formula	symmetry	theory	result
FePtNi	P3m1	GGA-PBEsol	cell volume V (Z = 1) 37.75 Å³
TiPtSi	P6_3mc	LDA	cell volume V (6 atoms) 88.36 Å³